Computed values

Bi2ZnO6 (#162); DFT-r2SCAN; modulus of rigidity (G): 40.3 GPa; tensile modulus: 109 GPa; lateral contraction ratio ν: 0.35; mass density: 8.36 g cm⁻³; bulk modulus: 113 GPa; universal elastic anisotropy (AU): 1.4
GeNbO4 (R-3m); DFT-r2SCAN (remark: the magnetic order is undecided); highest magnetic moment on any atom: 0.36 μB; μ0M: 0.00 T; magnitude of the spin polarisation P at the Fermi energy: 0.00 %; min(E_non-FM) − EFM: -3 meV per magnetic atom
C13H7CdNO5 (#2); r²SCAN+rVV10; single-crystal elastic constant C45: -12.1 GPa; single-crystal elastic constant C46: 16.4 GPa; single-crystal elastic constant C56: -11.2 GPa
Ti5MnRh6 (#10); DFT-r2SCAN; mean atomic volume: 14.6 Å3/atom
La2MnN3 (P1); DFT-r2SCAN; density of states at the Fermi level: 0.12 per eV per atom
In2GeS (#122); HSE06 + SOC; S (undoped, 600 K): -455 uV/K; S (undoped, 900 K): -286 uV/K
CsGaHP3O10 (#13); DFT-r2SCAN; absolute value of the nuclear quadrupole coupling constant of gallium: 7.96 MHz; max. NQR freq. (Ga): 4.18 MHz; main component Vzz of the EFG tensor at H: 0.62 ×10²¹ V/m²; electric field gradient asymmetry η at the hydrogen nucleus: 0.35; absolute value of the nuclear quadrupole coupling constant of hydrogen: 0.043 MHz; max. NQR freq. (H): 0.036 MHz
Na4U3MoN8 (#166); r²SCAN shifted to the HSE06 gap; refractive index at 589 nm (E ⊥ c): 2.62; real part of the refractive index for E ∥ c at 589 nm: 2.32